DFT results

Q: What does r2SCAN give for the ZrCr2/Ge (110) metal-semiconductor junction?
A: The interface energy is -0.17 J m⁻².

Q: What does r2SCAN+rVV10 with HSE06 band edges give for the Cmcm TiSi2 (010)/P4_32_12 ZnP2 (001) interface (remark: this method failed a lab check: a barrier's change between two metals on one substrate)?
A: The electron injection barrier is 1.08 eV and the hole injection barrier is 1.04 eV.

Experimentally, W3Si (Pm-3n) has a density of 16.2 g/cm³ (X-ray).
Q: What does r2SCAN give for A15 W3Si in Pm-3n, no. 223?
A: The ρ is 16.22 g cm⁻³, the formation energy ΔEcp relative to the most competing phases is 64 meV/atom, the cohesion energy is 7.20 eV/atom and the DOS at EF is 0.38 per eV per atom.

Task: estimate the r2SCAN+SOC result for TaFeRh2 in P4/mmm, no. 123.
Answer: Ta orbital magnetic moment (spin quantization axis along c) -0.027 μ_B, Fe orbital magnetic moment (spin quantization axis along c) 0.061 μ_B and Ta orbital magnetic moment (spin quantization axis along a) -0.023 μ_B

Task: estimate the r2SCAN result for Cu2Ga2TeS3 in C2, no. 5.
Answer: index of refraction (polarization at polar angle 23° from z, azimuth 180° from x) 2.915, index of refraction for b-polarized light 2.921 and index of refraction (polarization at polar angle 67° from z, azimuth 0° from x) 2.941

Q: What does r2SCAN give for BaPdIrO6 in P312, no. 149?
A: The bulk modulus K is 98 GPa.

Task: estimate the r2SCAN result for La3Sc in I4/mmm.
Answer: ωp 3.69 eV, square root of the mean-square Fermi velocity 3.87 ×10⁵ m/s, interconnect figure of merit ρλ 14.7 ×10⁻¹⁶ Ω m², minimum plasma energy ħω_p 3.51 eV, largest principal plasma frequency 3.78 eV and ρ0λ along the best axis 13.7 ×10⁻¹⁶ Ω m²

Task: estimate the r2SCAN result for Rh3SnBi2 in Cmcm, no. 63.
Answer: width of the hyperbolic region 0.00 eV and mean ε2 over 800–2500 nm (interband only, no Drude term) 30

Task: estimate the r2SCAN result for MgSc2S4 in Fd-3m.
Answer: bulk modulus K 76 GPa

Q: What does r2SCAN give for the (100) facet of Li3RhH6 in Pnma, no. 62 (top layer Li, then LiH2)?
A: The scalar surface stress ½ Tr f (positive if tensile) is 0.3 N/m.

Q: What does r2SCAN+rVV10 give for Sn2SbTe in I4_1/amd, no. 141?
A: The interband contribution to ε2 at 0.5 eV is 51, the interband contribution to ε2 at 0.75 eV is 28, the interband contribution to ε2 at 1 eV is 22, the interband contribution to ε2 at 1.25 eV is 58, the interband contribution to ε2 at 1.5 eV is 64 and the interband contribution to ε2 at 2 eV is 31.

Task: estimate the r2SCAN+D3(BJ) result for Mo3WReS9Te in Cm, no. 8.
Answer: net spin moment 0.0 μ_B/atom

Task: estimate the r2SCAN-L result for AgZrNO in P4/mmm, no. 123 (at p = 10 GPa).
Answer: DOS within ~0.2 eV of EF 0.230 states/eV per atom and mean Fermi velocity ⟨vF⟩ 6.137 10⁵ m/s

Q: What does r2SCAN give for Cs2Zn2BiP in P-6m2, no. 187?
A: The E_form is -0.4 eV/atom.

Task: estimate the r2SCAN result for the (010) facet of Nb2ReCoB3 in Cmcm, no. 63.
Answer: surface energy γ 3.3 J m⁻²

Q: What does a learned potential, on a structure that the potential relaxed and DFT didn't give for BeZrN2 in P3m1?
A: The MLIP-relaxed volume (no DFT relaxation) is 10.54 Å³ per atom, the formation energy from a machine-learning potential on its own relaxed structure without DFT relaxation is -1.306 eV/atom and the ΔE_MLIP vs. competing phases (MLIP-relaxed, not DFT-relaxed) is 193 meV/atom.